WC run on Ba2HFCl2 [P-4m2, no. 115] finished: computed band gap = 3.77 eV